Crystal	Symmetry	Case	Theory	Result
F10Pb3Zr	No. 63	-	r²SCAN	average net Bader charge per Pb atom 1.65 e; average net Bader charge per Zr atom 2.88 e; average net Bader charge per F atom -0.78 e
Sr4PdGa3	Pmm2	-	r²SCAN	elastic stiffness C11 73.2 GPa; elastic stiffness C12 19.9 GPa; elastic stiffness C13 19.7 GPa; elastic stiffness C22 51.1 GPa; elastic stiffness C23 28.6 GPa; elastic stiffness C33 43.9 GPa
Lu5Y11O24	P1	-	r²SCAN	Fröhlich α (electrons) 1.86; polaron binding energy for electrons 137 meV; m*_pol (electron) 0.74 m_0; average LO phonon energy 72 meV
spinel zinc thioaluminate	-	-	r²SCAN	ηQ(S) 0.00; magnitude of CQ(S) 4.82 MHz; position of the highest-frequency peak in the sulfur NQR spectrum 2.41 MHz
Ag2BeGeS4	No. 82	-	r²SCAN	elastic stiffness C16 -0.1 GPa
Mg3ScZr2	No. 12	-	r²SCAN	average net Bader charge per Mg atom 0.56 e; average net Bader charge per Zr atom -1.13 e
C9H6Cu3O9	No. 11	-	r2SCAN+rVV10	occupation n_2p per O atom 4.9; occupied O 2p band center relative to the valence band maximum -4.25 eV
IrRu2Sc3	No. 123	neutral Ir-on-Sc antisite (next to 8 Ru), 24-atom cell, from the pure elements	PET-OMat-S (machine-learned potential)	defect formation energy 1.17 eV